## Y3Rh2 (space group R-3), neutral point defect N_i, 30-atom cell
r2SCAN results
maximum host-atom displacement: 0.233 Å

## Cs2NaFeBr6 (space group I4/mmm), neutral point defect V_Br, 30-atom cell
PBEsol results
remark: not the ground state
maximum host-atom displacement: 0.528 Å

## HfAs (space group R3m), neutral point defect C_i, 28-atom cell
r2SCAN results
maximum host-atom displacement: 0.219 Å

## Cu3AsSe4 (space group Pmn21), neutral point defect Se_i, 32-atom cell
r2SCAN results
maximum host-atom displacement: 1.272 Å

## HfZr6In (space group P4/mmm), neutral In interstitial, 32-atom cell
r2SCAN results
maximum host-atom displacement: 1.385 Å

## AlB2-type HfB2 (space group P6/mmm), neutral O interstitial, 24-atom cell
r2SCAN results
maximum host-atom displacement: 0.180 Å